Calculated properties

Crystal	Space group	Theory	Unit cell volume (hexagonal axes) [Å³]	Number of atoms in the cell
SrNbN2	R-3m	r2SCAN	159.2	12